Simulation summary

1. CuNpI$_6$ (C2/m): r²SCAN+rVV10 in-plane m$_e$* 2.6 mₑ, m$_e$* (DOS) 5.5 mₑ, effective conduction band density of states (300 K) 3.3e+20 cm⁻³, energy offset of the next same-spin conduction band 0.49 eV, effective mass (holes) 2.2 mₑ, hole eff. mass (in-plane) 1.7 mₑ
2. AgSO3F (C2/m): r²SCAN+rVV10 (remark: elastically unstable) calculated density 4.21 g/cm^3